Experimentally, AgInSe2 (chalcopyrite, I-42d) has a linear thermal expansion coefficient of -0.5 10⁻⁶/K (301 K, average over axes, X-ray powder diffraction). DFT-r2SCAN predicts that AgInSe2 [R-3m] has a mean linear CTE at 300 K of 23.0 ppm/K, a fully quasi-harmonic thermal expansion coefficient at 300 K of 29.0 ppm/K, an electronic part of the thermal expansion of -0.1 ppm/K, an average Gruneisen parameter at 300 K of 2.48, a thermal pressure coefficient γV at 300 K of 4.5 MPa/K and a zero-point volume expansion of 0.46 % of volume. LDA+SOC gives AuLaSe₂ [Pnnm, No. 58] (remark: doubtful: it includes the strain energy of another functional's geometry) an E_f of -1.16 eV per atom. SevenNet-l3i5 (machine-learned potential) gives ordered AuIn₀.₅Ga₀.₅Se₂ [I-42m, No. 121] a lowest optical phonon frequency at Γ (imaginary shown as negative) of -35.16 cm^-1. r²SCAN+rVV10 predicts that gallium on the magnesium site in Al₃Ag₄MgCa₂ [P-4m2, No. 115] (1 in 4) has a DOS within ~0.4 eV of EF of 0.481 states/eV per atom. DFT-r2SCAN predicts that Zn₂Ge [Fm-3m, No. 225] (on the lattice of Zn2Si) has a DOS within ~0.2 eV of EF of 0.168 states/eV per atom and a mean carrier speed at the Fermi energy of 10.36 10⁵ m/s. As measured, CuN2O6 (phase not stated) has a formation enthalpy of -73.1 kcal/mol (291 K). r²SCAN+U+rVV10 gives CuN₂O₆ [I4₁/a, No. 88] an E_f of -0.44 eV per atom. DFT-r2SCAN gives PdNbTi₂ [P4/mmm, No. 123] a mean energy for a set of vacant lattice sites of 2.21 eV. DFT-r2SCAN predicts that Ir2CrGa [I4/mmm] has a density of states at the Fermi energy including spin-orbit interaction of 0.29 per eV per atom.